First-principles data

Task: estimate the r2SCAN meta-GGA result for SrLaZn₂ (P4/mmm) (remark: metallic, and in good metals electrons carry most of the heat).
Answer: B/G 1.57, longitudinal sound velocity v_L 3.58 km s⁻¹, sound velocity v_T (shear mode) 2.10 km s⁻¹, average sound velocity 2.33 km s⁻¹, T_D 229 K and amorphous limit of the lattice thermal conductivity 0.47 W/(m·K)

Task: estimate the r2SCAN+rVV10 with HSE06 band edges result for Li substituting for Mg (LiMg) in Mg₂TeSe (Cm) (site at 0.75 0 0.21, multiplicity 2, Wyckoff letter a) (remark: further charges may be stable).
Answer: 0–0 transition energy for electron capture starting from charge state 0 2.22 eV, lattice relaxation energy for electron capture by the 0 charge state 0.69 eV, mean phonon energy of the q → q − 1 electron-capture transition with q = 0 22 meV, lower-bound estimate of the Huang–Rhys parameter S for electron trapping in charge state 0 30.6, classical energy barrier to non-radiative electron capture by the defect in charge state 0 0.86 eV and emission peak energy for radiative electron capture in charge state 0 1.53 eV

Task: estimate the r2SCAN meta-GGA result for Y₂Sc₄Si₃O₂ (I4/mmm).
Answer: saturation magnetic polarisation J_s 0.046 T and Fermi-level spin polarization 7 %

Q: What does r2SCAN+rVV10 give for K2MnTe2 (Ibam)?
A: The rms displacement of Te along the a axis at 298 K is 0.161 Å, the √⟨u_b²⟩ of Te at 298 K is 0.150 Å and the 298 K rms displacement ⟨u_c²⟩^(1/2) of tellurium atoms is 0.132 Å.

Q: What does DD-RSH-CAM give for a vacancy on the N sublattice (VN) in Mg₄ZrN₄ (P1̄) (Wyckoff site 2i, x = 0.02, y = 0.32, z = 0.88) (remark: further charges may be stable)?
A: The trap level E_t − E_v (2+/3+) is 1.49 eV, the trap depth E_c − E_t (2+/3+) is 1.37 eV, the trap level E_t − E_v (+/2+) is 1.54 eV, the trap depth E_c − E_t (+/2+) is 1.32 eV, the trap level E_t − E_v (0/+) is 2.83 eV and the trap depth E_c − E_t (0/+) is 0.03 eV.

Task: estimate the r2SCAN meta-GGA result for a two-dimensional crystal of SnGeO₃ (P2₁/c) (N = 2 layers).
Answer: m_e* 0.65 mₑ

Task: estimate the DFT-LDA result for CdBe₃S₃Se (Pmm2) (uniaxial [100] strain of +3%, laterally clamped).
Answer: frequency of the lowest Γ-point optical mode (negative values denote imaginary frequencies) 70.99 cm^-1

Task: estimate the r2SCAN meta-GGA result for VCr₂ (Cmcm).
Answer: V-site V_zz 0.61 ×10²¹ V/m², EFG asymmetry parameter η at the V site 0.79, V quadrupolar coupling constant C_Q (absolute value) 0.763 MHz and max. NQR freq. (V) 0.153 MHz

Q: What does DFT (PBEsol) give for the (100) surface of Y₃AsS₂ (Immm) (slab thickness = 7.9 Å)?
A: The DOS near E_F (about ±0.2 eV) is 0.464 states/eV per atom.

Q: What does r2SCAN meta-GGA give for the (101) surface of Fe₅SiB₂ (I4/mcm) (half a layer of Si termination above Fe)?
A: The surface relaxation Δz of the outer Si atoms (relative to the slab center, outward positive) is 0.05 Å.

Task: estimate the BLYP result for Li₂MgZnAs₂ (P4̄m2).
Answer: mean atomic volume 19.7 Å3/atom

Q: What does r2SCAN meta-GGA give for Pt2InSi2 (C2/m)?
A: The bulk elastic modulus is 148 GPa.

Task: estimate the HSE06 hybrid DFT result for C substituting for O (CO) in Li₅TaO₅ (C2/m) (2d site at (0, 0.5, 0.5)) (remark: further charges may be stable).
Answer: trap level E_t − E_v (2+/4+) 2.38 eV, trap depth E_c − E_t (2+/4+) 2.99 eV, trap level E_t − E_v (+/2+) 2.54 eV, trap depth E_c − E_t (+/2+) 2.83 eV, trap level E_t − E_v (-/+) 3.08 eV and trap depth E_c − E_t (-/+) 2.29 eV

Task: estimate the HSE06 hybrid DFT result for CsMgF₃ (cesium magnesium fluoride) (R3̄m).
Answer: computed minimum vertical gap between the valence and conduction bands 9.01 eV, theoretical density 4.32 g/cm3 and energy relative to competing phases 6 meV per atom

Task: estimate the HSE06 hybrid DFT result for Sr₂OTe (P4/nmm) (pressure: 2 GPa).
Answer: computed min. direct gap 2.745 eV and optical transition energy (median) 6.627 eV

Q: What does r2SCAN meta-GGA give for Ba₃PuNb₂O₉ (P3̄m1)?
A: The D(E_F) with spin-orbit interaction is 0.23 per eV per atom.

Q: What does r2SCAN+rVV10 give for amorphous hafnium aluminum yttrium oxynitride (Al/(Hf+Al+Y) = 0.24, Y/(Hf+Al+Y) = 0.2, N/(N+O) = 0.17) (remark: a learned potential made the glass)?
A: The mass per unit volume is 7.47 g/cm3.

Q: What does HSE06 hybrid DFT give for MgZnSi₂P₄ (I4̄)?
A: The computed band gap is 2.02 eV.

Task: estimate the r2SCAN meta-GGA result for Ta₇Mo (P4/mmm) ((001) plane strained biaxially by +2%, remaining dimensions unchanged) (remark: doubtful).
Answer: elastic strain energy 19.10 meV per atom

Task: estimate the r2SCAN meta-GGA result for CsCr₅Se₈ (C2/m).
Answer: hole eff. mass (12° from [101̄]) 0.72 mₑ, hole effective mass along [010] 2.4 mₑ and hole eff. mass (27° from [101]) 10 mₑ

Task: estimate the r2SCAN meta-GGA result for Y₃AlO₆ (Cmc2₁).
Answer: distance to the convex hull 15 meV per atom, cohesive energy 7.04 eV/atom and theoretical density 4.96 g/cm3

Q: What does r2SCAN meta-GGA give for Li₇Nb₈O₂₄ (P1)?
A: The bulk elastic modulus is 109 GPa.

Task: estimate the r2SCAN meta-GGA result for KAuAt₄O₁₂ (C2).
Answer: mean atomic volume 15.0 Å3/atom

Task: estimate the MS0 result for Cs₄TeSSe₄ (Cm).
Answer: formation energy per atom -0.96 eV/atom